| Compound | Space group | Method | Mean interband ε″ (800–2500 nm) |
|---|---|---|---|
| SrNb₂Ir₂ | I4/mmm | r2SCAN | 28 |
| AgMnS2 | P63/mmc | r2SCAN | 4.9 |
| Zr₈C₂O | C2/m | r2SCAN | 35 |
| Sc2NbC2 | C2/c | r2SCAN | 24 |
| LaScCu₂Si₂ | P3̄m1 | r2SCAN | 22 |
| AgAu₄ | C2/m | r2SCAN | 13 |
| La₂Ir₂Si | C2/c | r2SCAN | 34 |
| Co₂As (dicobalt arsenide) | Fm3̄m | r2SCAN | 21 |
| TiVAl₆ | P4/mmm | r2SCAN | 23 |
| Hf₄InC₂S | P6̄m2 | r2SCAN | 32 |
| Ag₅In | Cmmm | r2SCAN | 22 |
| Sc₂Rh₃Si₅ | Ibam | r2SCAN | 30 |
| Sc₂MoIr₅B₂ | P4/mbm | r2SCAN | 23 |
| Sc₄PTe₃ | Cmmm | r2SCAN | 13 |
| Hf₆ON | P3̄1c | r2SCAN | 32 |
| Zr₂NiPt | P2₁/m | r2SCAN | 44 |